Calculations on Na2CaOF2 (P4/mmm) with revPBE+D3(BJ) yield a unit cell volume of 101.8 Å³ and a number of atoms in the cell of 6.

With r²SCAN, we obtain for Pt$_{7}$Mg (Fm-3m, #225) a unit cell volume (Z = 4) of 486.6 Å³.

With r2SCAN+rVV10, we obtain for MgPtIn$_{4}$ (I4/mcm, #140) a unit cell volume of 522.0 Å³ and a number of formula units Z of 4.

Calculations on PbAl$_{2}$HfO$_{6}$ (R32, #155) with LDA yield a unit cell volume (hexagonal axes, 30 atoms) of 302.2 Å³.

With PBEsol, we obtain for LaAlTa2O8 (P2/m) a unit cell volume of 146.7 Å³, a number of atoms in the cell of 12 and a volume per atom of 12.22 Å³.

Calculations on Ti$_{8}$Si$_{7}$Ge (P2/m, #10) with PBE yield a unit cell volume of 237.0 Å³, a number of formula units Z of 1 and a volume per atom of 14.81 Å³.

With HSE06+D3, we obtain for KIn(TeO$_{3}$)$_{2}$ (Pnma, #62) a unit cell volume of 616.4 Å³ and a number of formula units Z of 4.

With HSE06+D3(BJ), we obtain for CuC$_{2}$N$_{2}$Te$_{2}$ (P-1, #2) a unit cell volume (7 atoms) of 138.0 Å³.

Calculations on Th3As4 (I-43d) with r2SCAN+rVV10 yield a unit cell volume of 698.3 Å³ and a number of atoms in the cell of 28.

Calculations on δ-Ni$_{2}$Al$_{3}$ with PET-OMat-S (machine-learned potential) yield a unit cell volume of 69.02 Å³ and a number of formula units Z of 1.

Calculations on In6Te2S (C2/m) with PET-MAD-S 1.6 (machine-learned potential) yield a unit cell volume of 534.3 Å³ and a number of formula units Z of 2.

Calculations on Tb$_{4}$YN$_{3}$ (R-3m, #166) with r²SCAN yield a unit cell volume (hexagonal axes, Z = 3) of 472.1 Å³.